Compound & Symmetry & System & Method & Remark & Result \\
\hline
HfNbCN & I41md, tetragonal & - & PBEsol+DMFT & - & largest long-lived d-shell local moment in the paramagnetic state 0.063 μB; instantaneous d-shell moment (maximum over sites) 1.642 μB; effective mass enhancement 1.066 \\
Cu5Co7 & P3m1, trigonal & - & MGGAC & - & density of states N(E) averaged over approximately EF ± 0.4 eV 0.615 states/eV per atom; spin polarization around the Fermi energy -55.16 %; max. atomic spin moment ms 1.997 μB \\
FePt2Ni6 & C2/m, monoclinic & - & PBEsol+DMFT & - & largest long-lived d-shell local moment in the paramagnetic state 2.643 μB; instantaneous d-shell moment (maximum over sites) 2.838 μB \\
YIrSi2 & Immm, orthorhombic & - & r²SCAN & - & elastic stiffness C11 241 GPa; elastic stiffness C12 71.3 GPa; elastic stiffness C13 123 GPa; elastic stiffness C22 304 GPa; elastic stiffness C23 87.1 GPa; elastic stiffness C33 227 GPa \\
DyLuCu2O2Se2 & P4mm, tetragonal & - & HSE & 4f levels left out & calculated smallest direct gap 2.28 eV \\
a-Al2O3–crystalline Zr3NbN4 interface & - & - & r2SCAN with HSE06 band edges & a learned potential made the glass; doubtful & hole Schottky barrier 5.138 eV \\
hexagonal La(OH)3 & P63/m & holes & HSE06 + spin-orbit coupling & - & Seebeck coefficient at 600 K and a carrier concentration of 1e+18 cm⁻³ 632 μV K⁻¹; Seebeck coefficient at 600 K and a carrier concentration of 1e+19 cm⁻³ 434 μV K⁻¹; Seebeck coefficient at 600 K and a carrier concentration of 1e+20 cm⁻³ 244 μV K⁻¹; Seebeck coefficient at 600 K and a carrier concentration of 1e+21 cm⁻³ 102 μV K⁻¹ \\
Ca2Pd4GeSi3 & P-4m2 & - & r²SCAN & - & reflectivity at 450 nm 54 %; reflectivity at 550 nm 69 %; reflectivity at 633 nm 73 %; reflectivity at 650 nm 75 % \\
Li3NdSb2 & P-3m1 & holes & HSE & - & Seebeck coefficient at 900 K and a carrier concentration of 1e+18 cm⁻³ -8 μV K⁻¹; Seebeck coefficient at 900 K and a carrier concentration of 1e+19 cm⁻³ 20 μV K⁻¹; Seebeck coefficient at 900 K and a carrier concentration of 1e+20 cm⁻³ 129 μV K⁻¹ \\
TaS3 (tantalum trisulfide) & P21/m, monoclinic & mobile holes (h⁺) & r2SCAN + spin-orbit coupling & The undoped crystal's own electrons and holes change the coefficient by 10 μV/K or more up to 10¹⁹ per cm³ at 300 K, up to 10²⁰ at 600 K and up to 10²⁰ at 900 K, and the second set's often at heavier doping and lower temperature too. Those values, of which some even have their sign reversed, hang on the gap, and on giving electrons and holes the same relaxation time. r2SCAN usually makes a gap too narrow. HSE06 gives these bands a gap of 0.49 eV & maximum PF/τ at 300 K 16 ×10¹⁰ W/(m K² s); maximum PF/τ at 600 K 26 ×10¹⁰ W/(m K² s); maximum PF/τ at 900 K 26 ×10¹⁰ W/(m K² s) \\
SrCaMgSbP & Cmc21 & - & r2SCAN+rVV10 & - & mh* along a 0.26 m_e; mh* (∥ b) 1.9 m_e; c-axis hole mass mh,c 2.3 m_e \\
Ba(SH)2 (barium hydrogen sulfide) & Pnma, orthorhombic & - & r²SCAN & - & energy above the hull (EAH) 14 meV atom⁻¹; cohesion energy 3.63 eV/atom; D_calc 2.87 g/cm^3 \\
CaPt2Zn5 & Immm, orthorhombic & - & r²SCAN & - & free-carrier plasma energy without interband screening 5.84 eV; minimum unscreened plasma energy over polarizations 5.72 eV; position of the lowest plasmon resonance 11.03 eV; quasi-static Q_LSPR (−ε1/ε2) at 633 nm 0.77; solar absorptance at zero transmittance 26 %; fraction of daylight transmitted by a 10-nm-thick film 26 % \\
ZrTaPd4 & Cmmm, orthorhombic & - & r²SCAN & - & ε2 at 3 eV excluding the intraband (Drude) term 21; ε2 at 5 eV excluding the intraband (Drude) term 12 \\
NaAuSe2 & P21/c & - & r2SCAN shifted to the HSE06 gap & - & refractive index extrapolated to infinite wavelength 3.00; electronic dielectric constant 9.02; real part of the complex refractive index at 589 nm 3.60; Δn (long-wavelength limit) 0.340; double refraction for 589 nm light 0.785; photon energy at which the direct absorption coefficient reaches 1 μm⁻¹ 1.80 eV \\
Pa-3 RuSe2(100) on Amm2 BaTiO3(100) & - & - & r2SCAN+rVV10 & - & work of separation (WoS) 0.788 J/m²; shortest film–substrate distance 2.72 Å; interface dipole Δ -0.734 eV \\